Calculated properties

r²SCAN+U gives Fe12V5O26(PO4) (C2) a ΔE vs. competing phases of 45 meV/atom.